formula & space group & method & remark & result \\
\hline
Cl2 Fe2 O7 P2 & P$\bar{3}$ & r2SCAN+U & - & net moment 0.00 μB/formula unit \\
Ag1 Co1 K1 Te2 & Cccm & r2SCAN+rVV10 & - & net magnetic moment 0.00 μB/formula unit \\
Ag4 Cr3 Mn1 O8 & C2/m & DFT (r2SCAN) & another spin order may be lower & magnetic moment 12.99 μB per formula unit \\
Cu1 La2 Li1 O16 W4 & P1 & hybrid DFT (HSE06) & - & magnetic moment per formula unit 0.00 μB \\
Ti3Co2Ag & P4/mmm & optPBE-vdW & - & total magnetic moment per formula unit 2.13 μB \\
Ga2 La1 Rh2 Tc1 & Cmmm & DFT (r2SCAN) & - & magnetic moment 1.40 μB per formula unit \\
γ-MnSe & - & DFT (r2SCAN) & - & magnetic moment 0.00 μB/formula unit \\
Mo2 O9 Ra3 & R$\bar{3}$c & hybrid DFT (HSE06) & - & total magnetic moment 0.00 μB per formula unit \\
As2 P1 Rb1 Zn4 & P4/mmm & DFT (r2SCAN) & - & total magnetic moment 0.00 μB/formula unit \\
Al1 Au1 Mg1 S3 & R3m & HSEsol & - & magnetic moment 0.00 μB per formula unit \\
BaMnZnAs2 & P4/nmm & r2SCAN+rVV10 & - & total magnetic moment per formula unit 0.00 μB \\
Br6 Mg1 Mo1 & R$\bar{3}$ & hybrid DFT (HSE06) & another spin order may be lower & M$_{tot}$ per f.u. 2.0 μ_B \\
Cr2 Na1 O4 & Imma & DFT (PBEsol) & not the ground state & magnetic moment 0.00 μB per formula unit \\
O6 Tc1 Ti2 & P4$_{2}$/mnm & r2SCAN+U & - & total magnetic moment 0.00 μB per formula unit \\
P2 Pt1 U1 & P4/nmm & rMS-RPBEl & another spin order may be lower & magnetic moment per formula unit 0.65 μB \\
Er2 O6 Te1 & P4$_{2}$/mnm & hybrid DFT (HSE06) & 4f moments left out & net magnetic moment 0.00 μB/formula unit \\
Co1 Mn1 Ni2 & I4/mmm & DFT (r2SCAN) & - & magnetic moment 6.32 μB per formula unit \\
MgBe4CdAs4 & R3m & hybrid DFT (HSE06) & - & total magnetic moment 0.00 μB per formula unit \\
Ca1 Mn2 Sb2 & P$\bar{3}$m1 & DFT (r2SCAN) & - & magnetic moment 0.00 μB/formula unit \\
Cs3 Fe1 Se4 & I4/mmm & hybrid DFT (HSE06) & not the ground state & total spin moment per formula unit 5.00 μB \\
B2 Co2 Fe1 Ni1 & Fmm2 & rMS-RPBEl & another spin order may be lower & total magnetic moment 5.38 μB per formula unit \\
Co1 Mn1 Ni1 Zn1 & F$\bar{4}$3m & hybrid DFT (HSE06) & - & magnetic moment per formula unit 6.09 μB \\
Bi4 Sn1 Te7 & P$\bar{3}$m1 & r2SCAN+rVV10 & - & magnetic moment 0.00 μB per formula unit \\
As5 Cu4 U2 & I4/mmm & PBEsol+D3(BJ) & other calculations of this phase find no net moment & total magnetic moment per formula unit 3.21 μB \\